Compound & Symmetry & Functional & Unit cell volume [Å³] & Number of atoms in the cell \\
\hline
Ag$_2$CCa$_4$N & No. 38 & PET-MAD-S 1.6 (machine-learned potential) & 338.5 & 16 \\